First-principles data

When Al3Ga4CuLa2 (space group P-4m2) is calculated with r2SCAN, the unscreened Drude ħω_p is 3.36 eV, the minimum unscreened plasma energy over polarizations is 2.20 eV, the first (lowest) plasmon energy is 13.58 eV, the LSPR quality factor −ε′/ε″ (λ = 633 nm) is 0.04, the α_s (opaque sample) is 38 % and the luminous transmittance of a 10 nm thick film is 16 %.
We ran r2SCAN on Ag2Ba (space group P6/mmm) and found that its unscreened Drude ħω_p is 4.06 eV, its minimum unscreened plasma energy over polarizations is 3.26 eV, its first (lowest) plasmon energy is 7.62 eV, its LSPR quality factor −ε′/ε″ (λ = 633 nm) is 0.63, its α_s (opaque sample) is 43 % and its luminous transmittance of a 10 nm thick film is 41 %.
When CaY6Se8 (space group Fm-3m) is calculated with r²SCAN+rVV10, the unscreened Drude ħω_p is 4.48 eV, the first (lowest) plasmon energy is 1.95 eV, the width of the transparency window above the plasmon is 0.00 eV, the α_s (opaque sample) is 54 %, the luminous transmittance of a 10 nm thick film is 88 % and the avg. Im ε_inter for λ from 800 to 2500 nm is 2.2.
We ran r2SCAN on AuMgP (space group P3m1) and found that its unscreened Drude ħω_p is 3.95 eV, its minimum unscreened plasma energy over polarizations is 3.49 eV, its first (lowest) plasmon energy is 14.92 eV, its interband absorption onset energy is 0.70 eV, its α_s (opaque sample) is 62 % and its luminous transmittance of a 10 nm thick film is 60 %.
When CuSc6S5 (space group C2/m) is calculated with r2SCAN, the unscreened Drude ħω_p is 2.57 eV, the minimum unscreened plasma energy over polarizations is 2.32 eV, the first (lowest) plasmon energy is 12.33 eV, the LSPR quality factor −ε′/ε″ (λ = 633 nm) is 0.71, the α_s (opaque sample) is 45 % and the luminous transmittance of a 10 nm thick film is 50 %.
When Ag7Pt3 (space group C2/m) is calculated with r2SCAN, the unscreened Drude ħω_p is 5.83 eV, the minimum unscreened plasma energy over polarizations is 5.51 eV, the LSPR quality factor −ε′/ε″ (λ = 633 nm) is 0.57, the α_s (opaque sample) is 34 %, the luminous transmittance of a 10 nm thick film is 31 % and the hyperbolic bandwidth is 0.00 eV.
We ran r2SCAN on ZnIr8Y3 (space group R3m) and found that its unscreened Drude ħω_p is 2.75 eV, its minimum unscreened plasma energy over polarizations is 2.67 eV, its first (lowest) plasmon energy is 14.43 eV, its LSPR quality factor −ε′/ε″ (λ = 633 nm) is 0.28, its α_s (opaque sample) is 34 % and its luminous transmittance of a 10 nm thick film is 13 %.
When RuScB2 (space group Pnma) is calculated with r2SCAN, the unscreened Drude ħω_p is 2.09 eV, the minimum unscreened plasma energy over polarizations is 1.96 eV, the first (lowest) plasmon energy is 21.16 eV, the α_s (opaque sample) is 48 %, the luminous transmittance of a 10 nm thick film is 23 % and the hyperbolic bandwidth is 0.00 eV.
When ScNi6Zn6 (space group Immm) is calculated with r2SCAN, the unscreened Drude ħω_p is 4.09 eV, the minimum unscreened plasma energy over polarizations is 2.98 eV, the first (lowest) plasmon energy is 13.61 eV, the LSPR quality factor −ε′/ε″ (λ = 633 nm) is 0.62, the α_s (opaque sample) is 33 % and the luminous transmittance of a 10 nm thick film is 29 %.
When Ti3BO (space group Cmcm) is calculated with r2SCAN, the unscreened Drude ħω_p is 3.08 eV, the minimum unscreened plasma energy over polarizations is 2.73 eV, the first (lowest) plasmon energy is 12.99 eV, the α_s (opaque sample) is 46 %, the luminous transmittance of a 10 nm thick film is 27 % and the hyperbolic bandwidth is 0.00 eV.
We ran r2SCAN on Zn3CuLa3 (space group Imm2) and found that its unscreened Drude ħω_p is 3.00 eV, its minimum unscreened plasma energy over polarizations is 2.56 eV, its first (lowest) plasmon energy is 11.89 eV, its LSPR quality factor −ε′/ε″ (λ = 633 nm) is 0.77, its α_s (opaque sample) is 33 % and its luminous transmittance of a 10 nm thick film is 31 %.
When AlAgMgSc (space group F-43m) is calculated with r2SCAN, the unscreened Drude ħω_p is 5.23 eV, the first (lowest) plasmon energy is 12.52 eV, the LSPR quality factor −ε′/ε″ (λ = 633 nm) is 0.21, the α_s (opaque sample) is 42 %, the luminous transmittance of a 10 nm thick film is 36 % and the avg. Im ε_inter for λ from 800 to 2500 nm is 24.
We ran r2SCAN on Pt3LaSi2 (space group C2/m) and found that its unscreened Drude ħω_p is 2.73 eV, its minimum unscreened plasma energy over polarizations is 1.95 eV, its first (lowest) plasmon energy is 15.39 eV, its LSPR quality factor −ε′/ε″ (λ = 633 nm) is 0.27, its α_s (opaque sample) is 42 % and its luminous transmittance of a 10 nm thick film is 33 %.
We ran r2SCAN on ZnIr3Ca3 (space group Cmcm) and found that its unscreened Drude ħω_p is 2.97 eV, its minimum unscreened plasma energy over polarizations is 2.88 eV, its first (lowest) plasmon energy is 11.79 eV, its α_s (opaque sample) is 50 %, its luminous transmittance of a 10 nm thick film is 27 % and its hyperbolic bandwidth is 0.00 eV.
When Cr3WB2 (space group Fmm2) is calculated with r2SCAN, the unscreened Drude ħω_p is 3.55 eV, the minimum unscreened plasma energy over polarizations is 3.03 eV, the α_s (opaque sample) is 41 %, the luminous transmittance of a 10 nm thick film is 15 %, the hyperbolic bandwidth is 0.00 eV and the avg. Im ε_inter for λ from 800 to 2500 nm is 39.
When Sc6Ru2Bi (space group Immm) is calculated with r2SCAN, the unscreened Drude ħω_p is 1.63 eV, the minimum unscreened plasma energy over polarizations is 1.51 eV, the first (lowest) plasmon energy is 12.70 eV, the α_s (opaque sample) is 46 %, the luminous transmittance of a 10 nm thick film is 25 % and the hyperbolic bandwidth is 0.00 eV.